First-principles data

r²SCAN with HSE06 band edges gives the interface between TiSi and Si(001), with interfacial Ge (remark: this method failed a lab check: a barrier's change on adding atoms) an electron barrier of 0.473 eV and a hole barrier of 0.646 eV.
r2SCAN predicts that Al12 Ba1 Ni6 (space group R-3m, no. 166) has an interband ε2 (3 eV) of 16 and an interband ε2 (5 eV) of 7.2.
r2SCAN gives Ir7 Mg4 Sb6 (space group Im-3m, no. 229) an electrons per atom (filled shells, Ir 5d) of 8.3, a band centre from the Fermi level (filled shells, Ir 5d) of -3.16 eV, an electrons per atom (filled shells, Sb 5s) of 1.6, a band centre from the Fermi level (filled shells, Sb 5s) of -10.96 eV, an electrons per atom (filled shells, Sb 5p) of 3.6 and a band centre from the Fermi level (filled shells, Sb 5p) of -4.88 eV.
r2SCAN gives the (0001) surface plane of Cs3 In1 O6 (space group R32, no. 155) a surface ionization energy of 3.0 eV.
r2SCAN gives Au2 O1 Sc4 (space group I4/mmm, no. 139) a states at the Fermi level per eV per atom of its element (Sc 3d) of 1.31, a states at the Fermi level per eV per atom of its element (Au 5d) of 0.079 and a states at the Fermi level per eV per atom of its element (O 2p) of 0.024.
GW (G₀W₀@r²SCAN) predicts that orthorhombic perovskite BiInO3 (space group Pna21, no. 33) has a calculated least direct gap of 4.53 eV, a quasiparticle weight at valence top of 0.76, a quasiparticle weight at conduction bottom of 0.81, a calculated band gap with spin-orbit coupling of 4.01 eV and a calculated least direct gap with spin-orbit coupling of 4.09 eV.
r²SCAN+rVV10 and r²SCAN predicts that Cd3 S1 Se2 (space group Cc, no. 9) has a strongest Raman line of 131 cm-1, a strongest Raman line percent of area of 18, a strongest Raman line efficiency of 52 ×10⁻⁹ per cm per sr, a total Raman efficiency of 280 ×10⁻⁹ per cm per sr and a mean electronic permittivity of 6.17.
HSE06 predicts that Ca2AlNbO6 (space group P21/c) has a calculated least direct gap of 5.17 eV and a calculated band gap with spin-orbit coupling of 5.09 eV.